Simulation summary

According to DFT-r2SCAN, monoclinic YAu2(SO4)4 (C2/m) has a Bader partial charge averaged over Y sites of 2.47 e, a Bader partial charge averaged over Au sites of 1.18 e, a Bader partial charge averaged over S sites of 4.08 e and a Bader partial charge averaged over O sites of -1.32 e. According to DFT-r2SCAN, tetragonal La2Co3As4 (P-4m2) has a Bader partial charge averaged over La sites of 1.56 e, a Bader partial charge averaged over Co sites of -0.04 e and a Bader partial charge averaged over As sites of -0.75 e. At the DFT-r2SCAN level, orthorhombic Sc9Zr4In11 (Cmmm) shows a Bader partial charge averaged over Sc sites of 1.21 e, a Bader partial charge averaged over Zr sites of 0.57 e and a Bader partial charge averaged over In sites of -1.20 e. At the DFT-r2SCAN level, cubic Co2ZnSi (Fm-3m) shows a Bader partial charge averaged over Co sites of -0.31 e, a Bader partial charge averaged over Zn sites of 0.37 e and a Bader partial charge averaged over Si sites of 0.24 e. According to DFT-r2SCAN, monoclinic CrVS3 (P2_1/m) has a Bader partial charge averaged over Cr sites of 1.39 e, a Bader partial charge averaged over V sites of 1.48 e and a Bader partial charge averaged over S sites of -0.96 e. According to r2SCAN+rVV10, monoclinic K3Ce2NpSe6 (C2/m) has a Bader partial charge averaged over K sites of 0.80 e, a Bader partial charge averaged over Ce sites of 1.81 e, a Bader partial charge averaged over Np sites of 1.82 e and a Bader partial charge averaged over Se sites of -1.30 e. At the DFT-r2SCAN level, tetragonal Ti4FeRu5 (P4/mmm) shows a Bader partial charge averaged over Ti sites of 1.45 e, a Bader partial charge averaged over Fe sites of 0.52 e and a Bader partial charge averaged over Ru sites of -1.26 e. According to DFT-r2SCAN, tetragonal LaPdGa5 (P4/mmm) has a Bader partial charge averaged over La sites of 1.27 e, a Bader partial charge averaged over Pd sites of -0.94 e and a Bader partial charge averaged over Ga sites of -0.07 e.